DFT results

crystal  symmetry  functional  remark  net magnetic moment [μB/formula unit]
Hf2C  R-3m  r²SCAN  -  0.00
MnKRbO2  C2/c  r²SCAN  -  0.00
Mn2PtI8  C2/m  r2SCAN+U+rVV10  -  0.00
FeMn3Ti2  R-3m  r²SCAN  -  5.41
V3TaO8  Cmmm  GGA-PBEsol  another spin order may be lower  4.00
SnMn2YSi  Cmcm  AM05  another spin order may be lower  5.44
La3CSb  P63/mmc  r²SCAN  -  1.03
Mn2Hf  R-3m  r²SCAN  -  2.14
Mo2Ta2C3  C2/m  r²SCAN  -  0.00
V2CdO4  I4_1/a  r2SCAN+U  -  0.00
Fe10Cr2Y  Immm  r²SCAN  -  23.62
ThNa2Cl6  P-31m  r2SCAN+rVV10  -  0.00
Th2Zn6Lu2O6S7  P3m1  r²SCAN  -  0.00
PtNiGd2O6  P2_1/c  r2SCAN+U  -  2.0
Ni3NbSe5  P-3  r2SCAN+rVV10  -  0.27
beta-mercuric chromate  -  r2SCAN+U  -  0.00